First-principles data

With r2SCAN, we obtain for tetragonal ScGe2TaO8 [I-4m2] an electron Frohlich coupling of 3.08, an electron polaron binding of 237 meV, an electron polaron mass of 3.4 m_e, a hole Frohlich coupling of 4.43, a hole polaron binding of 347 meV and a mean longitudinal polar phonon of 74 meV.

Calculations on tetragonal RhTaO4 [I4_1md] with r2SCAN yield an electron Frohlich coupling of 2.25, an electron polaron binding of 124 meV, an electron polaron mass of 3.2 m_e, a hole Frohlich coupling of 1.89, a hole polaron binding of 104 meV and a hole polaron mass of 2.2 m_e.

With r²SCAN+rVV10 and r²SCAN, we obtain for rhombohedral zinc trifluoromethanesulfonate (ZnC2S2O6F6) [R-3] an electron Frohlich coupling of 4.49, an electron polaron binding of 252 meV, a hole Frohlich coupling of 7.06 and a mean longitudinal polar phonon of 50 meV.

With r2SCAN, we obtain for orthorhombic Ho2ZnS4 [Pnma] an electron Frohlich coupling of 1.72, an electron polaron binding of 63 meV, an electron polaron mass of 0.86 m_e, a hole Frohlich coupling of 1.74, a hole polaron binding of 64 meV and a hole polaron mass of 0.95 m_e.

Calculations on orthorhombic Al2Sn2S5 [Pna2_1] with r2SCAN yield an electron Frohlich coupling of 2.13, an electron polaron binding of 56 meV, a hole Frohlich coupling of 1.96, a hole polaron binding of 52 meV and a hole polaron mass of 0.99 m_e.

Calculations on tetragonal BeSnP2 [I-42d] with r2SCAN yield an electron Frohlich coupling of 0.211, an electron polaron binding of 8.7 meV, an electron polaron mass of 0.37 m_e, a hole Frohlich coupling of 0.192, a hole polaron binding of 8.1 meV and a hole polaron mass of 0.33 m_e.

With r²SCAN+rVV10 and r²SCAN, we obtain for trigonal MgSb4Te7 [P-3m1] an electron Frohlich coupling of 0.333, an electron polaron binding of 5.5 meV, an electron polaron mass of 0.30 m_e, a hole Frohlich coupling of 0.298, a hole polaron binding of 5.0 meV and a hole polaron mass of 0.16 m_e.

With r2SCAN, we obtain for monoclinic SrBiO2(NO3) [Cm] an electron Frohlich coupling of 5.96, a hole Frohlich coupling of 5.20, a hole polaron binding of 254 meV, a hole polaron mass of 11 m_e and a mean longitudinal polar phonon of 45 meV.